1. InCd24Hg7Se32 (P-43m): r2SCAN+rVV10 cell volume V 1837 Å³, number of formula units Z 1
2. Mg3Zn3S4Te2 (P3m1): LC-ωPBE cell volume V (12 atoms) 281.2 Å³
3. CoFe (Cmmm): SevenNet-l3i5 (machine-learned potential) cell volume V 45.60 Å³, number of atoms in the cell 4
4. Cs2VCl4F2 (C2/m): r2SCAN+U+rVV10 cell volume V 462.1 Å³, number of formula units Z 2
5. HgCu2SiSe2Te2 (Fmm2): DFT (LDA) cell volume V (Z = 4) 765.2 Å³
6. Ga4S4TeSe (Cm): r2SCAN+D3(BJ) cell volume V 457.3 Å³, number of formula units Z 2
7. Ag3YS2Cl2 (R-3m): DFT-r2SCAN cell volume V (hexagonal axes) 511.2 Å³, number of atoms in the cell 24, volume per atom 21.30 Å³
8. Sn2Pd7Ba3 (R-3m): DFT-r2SCAN cell volume V (hexagonal axes, Z = 3) 797.8 Å³
9. ScBiPbTe4 (I-4m2): PET-MAD-S 1.6 (machine-learned potential) cell volume V 488.7 Å³, number of formula units Z 2
10. MgCd4O5 (I-4): DFT-r2SCAN cell volume V 305.4 Å³, number of formula units Z 2
11. Ga2Cu2YMg (P-3m1): r2SCAN+rVV10 cell volume V 103.0 Å³, number of atoms in the cell 6, volume per atom 17.16 Å³
12. Ga4Ni3 (C2/m): MACE-MPA-0 (machine-learned potential) cell volume V 210.8 Å³, number of atoms in the cell 14
13. Al4CoSr (Pmma): DFT-r2SCAN cell volume V 225.8 Å³, number of atoms in the cell 12
14. Ta2LiKO6 (Pmm2): DFT-PBEsol cell volume V 125.3 Å³, number of formula units Z 1
15. WZr2Ge2 (P4/mbm): LDA+SOC cell volume V 170.1 Å³, number of formula units Z 2
16. Ti3Te2 (I4/mmm): r2SCAN+D3(BJ) cell volume V 215.0 Å³, number of formula units Z 2